DFT results

monoclinic PbCs<sub>2</sub>Ge in C2, No. 5, temperature: 300
functional: Boltzmann equation in r²SCAN+rVV10
mean phonon thermal conductivity κ<sub>ph</sub> at room temperature calculated using r2SCAN with van der Waals corrections: 0.21 W m⁻¹ K⁻¹
smallest principal value of the lattice thermal conductivity tensor at room temperature from the Boltzmann transport equation with r²SCAN: 0.19 W m⁻¹ K⁻¹
max/min LTC anisotropy at room temperature (DFT-r2SCAN + BTE): 1.26
mean fractional phonon linewidth at room temperature from r²SCAN Boltzmann transport calculations: 7.16 %
wave-like tunneling fraction of the lattice thermal conductivity at room temperature from the Boltzmann transport equation with r2SCAN: 43.79 %

tetragonal ZrPbTl<sub>3</sub>Te<sub>4</sub>I in P4<sub>1</sub>, No. 76, temperature: 300
functional: Boltzmann equation in r²SCAN+rVV10
mean phonon thermal conductivity κ<sub>ph</sub> at room temperature calculated using r2SCAN with van der Waals corrections: 0.41 W m⁻¹ K⁻¹
smallest principal value of the lattice thermal conductivity tensor at room temperature from the Boltzmann transport equation with r²SCAN: 0.38 W m⁻¹ K⁻¹
max/min LTC anisotropy at room temperature (DFT-r2SCAN + BTE): 1.17
mean fractional phonon linewidth at room temperature from r²SCAN Boltzmann transport calculations: 6.89 %
wave-like tunneling fraction of the lattice thermal conductivity at room temperature from the Boltzmann transport equation with r2SCAN: 42.19 %

tetragonal AlInP<sub>2</sub> in I-42d, No. 122, temperature: 300
functional: Boltzmann equation in r²SCAN+rVV10
mean phonon thermal conductivity κ<sub>ph</sub> at room temperature calculated using r2SCAN with van der Waals corrections: 28.6 W m⁻¹ K⁻¹
smallest principal value of the lattice thermal conductivity tensor at room temperature from the Boltzmann transport equation with r²SCAN: 27.99 W m⁻¹ K⁻¹
max/min LTC anisotropy at room temperature (DFT-r2SCAN + BTE): 1.03
mean fractional phonon linewidth at room temperature from r²SCAN Boltzmann transport calculations: 0.58 %
wave-like tunneling fraction of the lattice thermal conductivity at room temperature from the Boltzmann transport equation with r2SCAN: 0.52 %

triclinic V<sub>5</sub>K<sub>3</sub>O<sub>14</sub> in P-1, No. 2, temperature: 300
functional: Boltzmann equation in r²SCAN+rVV10
mean phonon thermal conductivity κ<sub>ph</sub> at room temperature calculated using r2SCAN with van der Waals corrections: 0.75 W m⁻¹ K⁻¹
smallest principal value of the lattice thermal conductivity tensor at room temperature from the Boltzmann transport equation with r²SCAN: 0.60 W m⁻¹ K⁻¹
max/min LTC anisotropy at room temperature (DFT-r2SCAN + BTE): 1.44
mean fractional phonon linewidth at room temperature from r²SCAN Boltzmann transport calculations: 4.19 %
wave-like tunneling fraction of the lattice thermal conductivity at room temperature from the Boltzmann transport equation with r2SCAN: 34.20 %